We ran DFT-PBEsol on orthorhombic AgPSnS4 in #74 and found that its cell volume V (Z = 4) is 575.4 Å³ and its volume per atom is 20.55 Å³.
When monoclinic LiH3NI in #4 is calculated with r2SCAN+D3(BJ), the volume of the unit cell is 187.1 Å³ and the number of formula units Z is 2.
We ran r2SCAN+rVV10 on monoclinic Ge2HBr·2H2O in #8 and found that its volume of the conventional unit cell (Z = 2) is 280.6 Å³.
When cubic Li2AgIn in #216 is calculated with RPBE+SOC, the unit cell volume (16 atoms) is 299.7 Å³.